{"compound": "lithium scandate", "space_group": "No. 141", "method": "HSE06", "total magnetic moment per formula unit [μB]": 0.00}
{"compound": "HfNb₂TiO₈", "space_group": "No. 10", "method": "vdW-DF2", "remark": "another spin order may be lower", "total magnetic moment per formula unit [μB]": 1.43}
{"compound": "HgBi2", "space_group": "P-3m1", "method": "r2SCAN+rVV10", "total magnetic moment per formula unit [μB]": 0.00}
{"compound": "Ba2CePuO6", "space_group": "Fm-3m", "method": "HSE06", "remark": "another spin order may be lower", "total magnetic moment per formula unit [μB]": 4.0}
{"compound": "CsCuWTe4", "space_group": "I-4", "method": "r2SCAN+rVV10", "total magnetic moment per formula unit [μB]": 0.00}
{"compound": "KBaPtBi", "space_group": "Ama2", "method": "HSEsol", "total magnetic moment per formula unit [μB]": 0.00}
{"compound": "Li₂Cu₂MgSi₄O₁₂", "space_group": "No. 2", "method": "r2SCAN+U", "total magnetic moment per formula unit [μB]": 0.00}
{"compound": "SrFe₂P₂", "space_group": "No. 139", "method": "r2SCAN+rVV10", "total magnetic moment per formula unit [μB]": 0.00}
{"compound": "Sc₃Ni₂Si₇", "space_group": "No. 65", "method": "PBEsol", "total magnetic moment per formula unit [μB]": 0.00}
{"compound": "Ba₂IrO₄", "space_group": "No. 123", "method": "HSE06", "total magnetic moment per formula unit [μB]": 0.00}
{"compound": "Th3Si", "space_group": "Pm-3m", "method": "PBE", "total magnetic moment per formula unit [μB]": 0.00}
{"compound": "SrMg₅", "space_group": "No. 191", "method": "r2SCAN", "total magnetic moment per formula unit [μB]": 0.00}
{"compound": "Sr₂LaNi₄O₈", "space_group": "No. 38", "method": "r2SCAN", "remark": "another spin order may be lower", "total magnetic moment per formula unit [μB]": 3.47}
{"compound": "Ag₂₄NiSb₇O₃₂", "space_group": "No. 5", "method": "r2SCAN", "remark": "the magnetic order is undecided", "total magnetic moment per formula unit [μB]": 1.00}
{"compound": "VWO4", "space_group": "Pbcn", "method": "r2SCAN", "remark": "the magnetic order is undecided", "total magnetic moment per formula unit [μB]": 0.00}
{"compound": "PdCo₂PtGe₂", "space_group": "No. 187", "method": "SCAN", "remark": "another spin order may be lower", "total magnetic moment per formula unit [μB]": 3.22}
{"compound": "Ru₂CoNi", "space_group": "No. 166", "method": "HSE06", "remark": "another spin order may be lower", "total magnetic moment per formula unit [μB]": 5.29}
{"compound": "Li4V2Ga", "space_group": "Pbam", "method": "PBE", "total magnetic moment per formula unit [μB]": 0.00}
{"compound": "Li₄SrCu₃F₁₂", "space_group": "No. 204", "method": "r2SCAN", "total magnetic moment per formula unit [μB]": 3.0}
{"compound": "CaNb2O(P4O13)(P2O7)", "space_group": "C2/m", "method": "r2SCAN", "total magnetic moment per formula unit [μB]": 0.00}
{"compound": "FeCoPdNi", "space_group": "No. 47", "method": "PBEsol", "remark": "another spin order may be lower", "total magnetic moment per formula unit [μB]": 5.52}
{"compound": "MnAu14Sn", "space_group": "P4/mmm", "method": "PBEsol", "remark": "another spin order may be lower", "total magnetic moment per formula unit [μB]": 4.42}
{"compound": "MgZnSeS", "space_group": "P3m1", "method": "r2SCAN", "total magnetic moment per formula unit [μB]": 0.00}
{"compound": "TaCrIrNi", "space_group": "Pmmm", "method": "HSE06", "remark": "another spin order may be lower", "total magnetic moment per formula unit [μB]": 2.09}